Computed values

ZrPtSSe3 (space group #8) by r²SCAN+rVV10 -> computed electronic band gap 0.63 eV
Ti2BO (space group #166) by r2SCAN -> computed electronic band gap 0.00 eV